Calculated properties

At the r2SCAN+U level, CsRb2Mo3F12 in R-3m shows an electron mass m* in the basal (ab) plane of 1.8 m₀ and an effective mass of electrons along the crystallographic c axis of 36 m₀.
According to r2SCAN meta-GGA, HfH2Se in R3m has an electron mass m* in the basal (ab) plane of 0.39 m₀ and an effective mass of electrons along the crystallographic c axis of 0.56 m₀.
At the r2SCAN+rVV10 level, Pb$_{2}$P$_{2}$Se$_{6}$ in P2$_{1}$/c, monoclinic shows an effective mass of electrons at an angle of 17° to the normal of the (100) plane of 0.36 m₀, a m$_{e}$* (17° from [001]) of 0.66 m₀ and an electron effective mass m$_{e}$* along the b direction of 1.1 m₀.
According to r2SCAN+rVV10, RbKCaCl$_{4}$ in I4mm, tetragonal has an electron mass m* in the basal (ab) plane of 0.46 m₀ and an effective mass of electrons along the crystallographic c axis of 0.49 m₀.
According to r2SCAN meta-GGA, Rb$_{3}$K$_{2}$AgF$_{6}$ in C2/m, monoclinic has a m$_{e}$* (5° from [001]) of 0.59 m₀, an effective mass of electrons at an angle of 5° to the normal of the (100) plane of 0.61 m₀ and an electron effective mass m$_{e}$* along the b direction of 0.62 m₀.
At the r2SCAN meta-GGA level, InGaN$_{2}$ in I$\bar{4}$2d, tetragonal shows an electron mass m* in the basal (ab) plane of 0.098 m₀ and an effective mass of electrons along the crystallographic c axis of 0.095 m₀.
According to r2SCAN meta-GGA, amblygonite (LiAl(PO$_{4}$)F) has an effective mass of electrons at an angle of 17° to the normal of the (100) plane of 0.55 m₀ and an electron effective mass perpendicular to that direction of 0.52 m₀.
According to r2SCAN+rVV10, RbIn$_{2}$TaBr$_{8}$ in P2/m, monoclinic has an electron effective mass m$_{e}$* at 10° from the (001) normal of 0.73 m₀, an electron effective mass at 10° from the a axis of 2.4 m₀ and an electron effective mass m$_{e}$* along the b direction of 4.7 m₀.
At the r2SCAN+rVV10 level, C$_{12}$H$_{15}$Cl$_{2}$NO$_{4}$ in P$\bar{1}$, triclinic shows an electron effective mass at 10° from the a axis of 47 m₀.
According to r2SCAN+U, CaFe$_{2}$O$_{4}$ in Pmmn, orthorhombic has an electron effective mass along the a axis of 0.92 m₀ and an effective mass of electrons along the crystallographic c axis of 6.4 m₀.
At the r2SCAN+rVV10 level, Tl₃Tm₃US₈ in R3̄m shows an electron mass m* in the basal (ab) plane of 2.5 m₀.
According to r2SCAN+U, AgCoPO$_{4}$ in P$\bar{1}$, triclinic has an electron effective mass at 15° from the b axis of 0.46 m₀, an electron effective mass m$_{e}$* at 21° from the (001) normal of 0.62 m₀ and an electron effective mass at 20° from the a axis of 0.64 m₀.